Calculated properties

formula; symmetry; theory; remark; result
tetragonal YFe2Ge2; I4/mmm; r2SCAN meta-GGA; doubtful: it relaxed to a cell whose proportions differ from the given one's by over 8%; "cell volume 167.4 Å³; number of atoms in the cell 10; volume per atom 16.74 Å³"
W3Ta; Ama2; r2SCAN meta-GGA; -; "unit-cell volume 265.6 Å³; number of atoms in the cell 16"
tetragonal K7Au6; I4/mmm; DFT (PBE); -; "volume of the unit cell 915.2 Å³; number of atoms in the cell 26"
GaIn2BAs4; P3m1; r2SCAN meta-GGA; -; "conventional cell volume 186.5 Å³; number of atoms in the cell 8"
BaPb2Te3; P-3m1; AM05; -; "unit-cell volume (Z = 1) 219.9 Å³; volume per atom 36.65 Å³"
orthorhombic ScIn2AlN4; Amm2; DFT (PBEsol); -; "volume of the unit cell 220.7 Å³; number of formula units Z 2; volume per atom 13.80 Å³"
orthorhombic Ca4NiO5; Pmn2_1; r2SCAN+U; -; "cell volume 1043 Å³; number of atoms in the cell 80"
trigonal MnPaCl6; P-31m; r2SCAN+U+rVV10; -; "unit cell volume 228.1 Å³; number of atoms in the cell 8"
cubic Laves phase lanthanum dialuminide; Fd-3m; DFT (PBE); -; "unit cell volume 541.0 Å³; number of atoms in the cell 24"
YPd6Al; P4/mmm; DFT (PBEsol); -; cell volume (8 atoms) 124.0 Å³
cubic YIn3N4; Pm-3m; r2SCAN meta-GGA; -; unit cell volume (Z = 1) 106.0 Å³
orthorhombic Hf2V2TiN5; Immm; PET-OMat-S (machine-learned potential); -; "volume of the unit cell 206.0 Å³; number of formula units Z 2; volume per atom 10.30 Å³"
B2 OsAl; -; DFT-LDA; -; "volume of the conventional unit cell 26.26 Å³; number of atoms in the cell 2"
LaNi2P2; I4/mmm; PET-MAD-S 1.6 (machine-learned potential); doubtful: it relaxed to a cell whose proportions differ from the given one's by over 8%; "unit cell volume 157.8 Å³; number of atoms in the cell 10"
trigonal CoAgCu; P3m1; EAM (force field); -; "volume of the unit cell 41.08 Å³; number of formula units Z 1; volume per atom 13.69 Å³"
orthorhombic PdPtGeSi; Pmn2_1; PET-OMat-S (machine-learned potential); -; unit cell volume (Z = 2) 128.0 Å³
orthorhombic Ta2HfMoP4; Pmm2; DFT (PBEsol); -; "conventional cell volume 124.8 Å³; number of atoms in the cell 8"
monoclinic LaTaFe4Si4; C2/m; DFT (PBE); -; volume of the conventional unit cell (Z = 2) 288.6 Å³
Ag2S; P212121; DFT (PBEsol); -; "unit cell volume (12 atoms) 208.6 Å³; volume per atom 17.39 Å³"
orthorhombic CaMgV4O10; Amm2; DFT (PBEsol); -; "cell volume V 425.9 Å³; number of formula units Z 2"
monoclinic BaV3O8; C2/m; PET-OMat-S (machine-learned potential); -; "unit cell volume 384.2 Å³; number of atoms in the cell 24; volume per atom 16.01 Å³"
orthorhombic LuPt2Si2; Fmmm; r2SCAN meta-GGA; -; "volume of the unit cell (Z = 4) 337.4 Å³; volume per atom 16.87 Å³"
monoclinic H4MgO2Cl2; C2/m; AM05; -; "volume of the unit cell 241.7 Å³; number of atoms in the cell 18"
NaInI3; R-3; r2SCAN+rVV10; -; "cell volume (hexagonal axes) 1169 Å³; number of formula units Z 6"